Simulation summary

HfRhPdAu [Pmmm]
functional: r2SCAN
imaginary part of the dielectric constant due to interband transitions at 0.5 eV: 1.1
imaginary part of the dielectric constant due to interband transitions at 0.75 eV: 2.4
imaginary part of the dielectric constant due to interband transitions at 1 eV: 9.2
imaginary part of the dielectric constant due to interband transitions at 1.25 eV: 15
imaginary part of the dielectric constant due to interband transitions at 1.5 eV: 21
imaginary part of the dielectric constant due to interband transitions at 2 eV: 36

La4Ti3O12 [No. 148], under biaxial strain of +1.2% in the (11-20) plane
functional: r2SCAN
strain energy: 3.175 meV/atom
average in-plane stress (tensile positive): 3.361 GPa

Ba2CrN3 [No. 2], v(Cr)^{0}, μ_Cr at the Cr-rich limit
functional: r2SCAN
ΔE_f without atomic relaxation: 9.77 eV
ΔM_tot: 2 Bohr magnetons

MgPt5Al2 [No. 139]
functional: PET-OMat-S (machine-learned potential)
second-order elastic constant C44: 83.81 GPa
Poisson's ratio (Hill): 0.315
polycrystalline P-wave velocity: 4.351 km s⁻¹
v_t (polycrystal): 2.263 km s⁻¹
Θ_D (elastic): 304.9 K

Tl2CdGeS4 [No. 121]
functional: PET-MAD-S 1.6 (machine-learned potential)
volume per atom: 25.2 Å^3/atom

Pb4N2BrI [No. 166]
functional: r2SCAN
volume per atom: 24.9 Å^3/atom

copper indium selenide [No. 115], for T = 300 K
functional: r2SCAN+rVV10
frequency at 50% cumulative lattice thermal conductivity: 28 cm^-1
frequency at 90% cumulative lattice thermal conductivity: 69 cm^-1

BaPd3Sb2 [No. 12]
functional: r2SCAN
reflectance (λ = 450 nm): 38 %
reflectance (λ = 550 nm): 40 %
reflectance (λ = 633 nm): 45 %
reflectance (λ = 650 nm): 48 %

Cd2Sn2AsBiSb2 [No. 5]
functional: PET-MAD-S 1.6 (machine-learned potential)
remark: without LO-TO splitting
ω_max(Γ): 204 cm^-1

Sr4Al6CrO16 [I-4m2], electrons
functional: HSE06 + spin-orbit coupling
remark: The electrons are so heavy that they may hop rather than move in bands, which the calculation assumes
Seebeck coefficient at 900 K and a carrier concentration of 1e+18 cm⁻³: -741 μV K⁻¹
Seebeck coefficient at 900 K and a carrier concentration of 1e+19 cm⁻³: -542 μV K⁻¹
Seebeck coefficient at 900 K and a carrier concentration of 1e+20 cm⁻³: -343 μV K⁻¹
Seebeck coefficient at 900 K and a carrier concentration of 1e+21 cm⁻³: -135 μV K⁻¹

LaMg2TaN4 [No. 31]
functional: r2SCAN
principal EFG component V_zz at the La site: 9.38 ×10²¹ V/m²
η_Q(La): 0.89
magnitude of the La quadrupole coupling constant: 46.7 MHz
highest zero-field quadrupole resonance frequency of the La nuclei: 9.17 MHz
principal EFG component V_zz at the Mg site: 0.66 ×10²¹ V/m²
η_Q(Mg): 0.54

In2S2Se [No. 166], nanosheet, 1L
functional: rVV10
cleaving energy: 0.38 J m-2